Computed values

When Ag4 Al3 As8 In1 K8 (space group P222, orthorhombic) (temperature: 300) is calculated with Boltzmann equation in r2SCAN+rVV10, the direction-averaged lattice thermal conductivity κL at room temperature from dispersion-corrected r2SCAN is 0.79 W m-1 K-1, the 300 K lattice thermal conductivity (LTC) in the lowest-κ direction from r2SCAN Boltzmann transport calculations is 0.57 W m-1 K-1, the anisotropy factor κ_lat(max)/κ_lat(min) at room temperature from the BTE with the r2SCAN meta-GGA is 1.85, the mean relative spectral width of the phonon modes at room temperature from Boltzmann transport theory at the r²SCAN level is 6.60 % and the fractional contribution of intermode tunnelling to κph at room temperature from the phonon Boltzmann equation in r2SCAN is 25.00 %.